r2SCAN meta-GGA run on ZnInF₅ in C2/c finished: volume of the unit cell (Z = 4) = 377.4 Å³
r²SCAN+rVV10 run on Co₃MnSe₄ in Cm finished: cell volume V (Z = 4) = 656.6 Å³